DFT results

When Fr4CuBr3 (Cmmm) is calculated with r2SCAN meta-GGA, the V/N is 52 Å3/atom. We ran r²SCAN+U on BaFe2(SeO3)4 (P2/c) (at 600 K) and found that its lattice heat conductivity is 0.96 W/(m K), its kL (no isotope scattering) is 0.96 W/(m K), its lattice thermal conductivity at a grain size of 100 nm is 0.92 W/(m K), its phononic thermal diffusivity is 0.37 mm²/s, its isochoric heat capacity per unit volume is 2.57 MJ/(m³ K) and its heat-capacity-weighted anharmonic linewidth (% of frequency) is 7.5. We ran SevenNet-l3i5 (machine-learned potential) on CuCo4Ni3 (C2/m) and found that its V/N is 11 Å3/atom. When Mg3Zr (P4/mmm) is calculated with PET-OMAD-S (machine-learned potential), the B0 is 47 GPa. We ran r2SCAN meta-GGA on YMo2N3 (P-31m) and found that its V/N is 12 Å3/atom. We ran r²SCAN+U on MnTi(PO4)2 (P21/m) and found that its phonon free energy at 50 K is 91 meV per atom, its phonon free energy at 100 K is 90 meV per atom, its phonon free energy at 200 K is 83 meV per atom, its phonon free energy at 298 K is 70 meV per atom, its phonon free energy at 600 K is -1 meV per atom and its phonon free energy at 1000 K is -147 meV per atom. When Pd7Al3 (C2/m) is calculated with r2SCAN meta-GGA, the shear modulus μ is 61.6 GPa, the Young's modulus E is 165 GPa, the Poisson ratio (ν) is 0.34, the density ρ is 9.51 g cm⁻³, the K is 174 GPa and the AU is 0.32. When interstitial H in BaPdTe (I41md) is calculated with HSE06 hybrid DFT, the E(-1/0) - E_VBM is 0.02 eV and the E_CBM - E(-1/0) is 1.06 eV. We ran r2SCAN meta-GGA on Zr4Co3Al16 (P4/mmm) and found that its unscreened free-carrier plasma energy ħω_p is 3.22 eV, its minimum unscreened ħω_p over polarizations is 2.41 eV, its position of the lowest plasmon resonance is 16.54 eV, its solar energy absorption of an opaque layer is 44 %, its luminous transmittance of a 10 nm thick film is 24 % and its width of the hyperbolic frequency range is 0.00 eV. When Cu3Ni3S8 (R-3m) is calculated with r2SCAN meta-GGA, the Cu-3d N(EF) per eV per Cu atom is 0.41, the Ni-3d N(EF) per eV per Ni atom is 0.45 and the S-3p N(EF) per eV per S atom is 0.55. When rosiaite-type CaSb2O6 (gap: G0W0, wavelength: 589, thickness: 500) is calculated with an independent-particle absorption spectrum (r²SCAN, shifted to G0W0's gap), the calculated optical absorption edge minus bandgap is 0.36 eV, the n at 589 nm is 1.78 and the Δn at 589 nm is 0.061. When K2Ta2Se3S (P3m1) is calculated with HSE06 hybrid DFT, the calculated bandgap is 1.1 eV. When SrAu2Cu (R-3m) is calculated with DFT (PBEsol), the V/N is 22 Å3/atom. When a LaRu2GeN(1 0 0) slab (Cmcm) (7.9 Å film) is calculated with DFT (PBEsol), the E_surf is 1.9 J/m2. When ZnAlAsS (R3m) is calculated with PET-OMat-S (machine-learned potential), the V/N is 22 Å3/atom. We ran r2SCAN meta-GGA on ZrMn2Ge2 (I4/mmm) and found that its Js is 0.73 T and its spin polarization P at the Fermi energy is 4 %.